Computed values

Calculations on CsPu2Cl11 [Ibam] with r2SCAN+U yield a formation energy of -1.70 eV atom⁻¹.